Computed values

Crystal & Space group & Functional & Result \\
\hline
Zr$_{2}$O & P-3m1, #164 & PBEsol & unit-cell volume 47.16 Å³; number of formula units Z 1 \\
SrPbTi$_{2}$O$_{6}$ & I-42m, #121 & PET-MAD-S 1.6+D3(BJ) (machine-learned potential) & unit-cell volume (Z = 2) 238.1 Å³ \\
Cd$_{2}$Zn$_{3}$STe$_{4}$ & R3m, #160 & r²SCAN & unit-cell volume (hexagonal axes, 30 atoms) 877.5 Å³ \\
Li4BiSe2Br3 & R-3m & r2SCAN+D4 & unit-cell volume (hexagonal axes, 30 atoms) 663.0 Å³ \\
V$_{2}$Mn$_{3}$Au & P6$_{3}$/mmc, #194 & HSE06 & unit-cell volume 152.3 Å³; number of atoms in the cell 12 \\
Ca$_{2}$Ga(CN$_{2}$)$_{2}$N & Cmc2$_{1}$, #36 & r²SCAN & unit-cell volume (Z = 16) 2147 Å³ \\
Sr2Sb2Te & I4/mmm & PBEsol & unit-cell volume 324.1 Å³; number of atoms in the cell 10; volume per atom 32.41 Å³ \\
CsC$_{2}$N$_{2}$Br & R-3m, #166 & r²SCAN & unit-cell volume (hexagonal axes) 611.1 Å³; number of atoms in the cell 18; volume per atom 33.95 Å³ \\
SrCu$_{2}$GeSe$_{4}$ & Ama2, #40 & r²SCAN & unit-cell volume 764.8 Å³; number of formula units Z 4 \\
Zr$_{4}$Au$_{2}$C$_{3}$ & P-3m1, #164 & r²SCAN & unit-cell volume (9 atoms) 139.7 Å³ \\
Ge$_{2}$BiSbTe$_{5}$ & Cm, #8 & PBEsol & unit-cell volume (Z = 2) 548.5 Å³ \\
TiNb3CN3 & R3m & r²SCAN & unit-cell volume (hexagonal axes) 254.7 Å³; number of formula units Z 3; volume per atom 10.61 Å³ \\
Ge$_{3}$Si$_{7}$ & I-4m2, #119 & PBEsol & unit-cell volume 415.9 Å³; number of formula units Z 2; volume per atom 20.80 Å³ \\
Ba3SrCa3 & P6/mmm & r²SCAN & unit-cell volume 791.6 Å³; number of atoms in the cell 14 \\
Ho$_{2}$O$_{2}$Se & P-3m1, #164 & r2SCAN+rVV10 & unit-cell volume (Z = 1) 83.60 Å³ \\
C$_{16}$H$_{12}$N$_{2}$O$_{6}$Zn & P-1, #2 & r2SCAN+rVV10 & unit-cell volume 750.4 Å³; number of formula units Z 2 \\